Calculated properties

[r2SCAN+U] sodium tetratungstate (Na2W4O13) (space group Fmm2, No. 42): volume of the unit cell (Z = 4) = 952.3 Å³, volume per atom = 12.53 Å³
[PBEsol] Co2ZnSi2 (space group P4/mbm, No. 127): cell volume V = 114.2 Å³, number of formula units Z = 2
[SevenNet-l3i5 (machine-learned potential)] lithium bismuthate (LiBiO3) (space group R-3c, No. 167): unit-cell volume (hexagonal axes, Z = 6) = 377.2 Å³, volume per atom = 12.57 Å³
[SevenNet-0 (machine-learned potential)] Sr2ZrO2S2 (space group I4/mmm, No. 139): conventional cell volume (Z = 2) = 273.9 Å³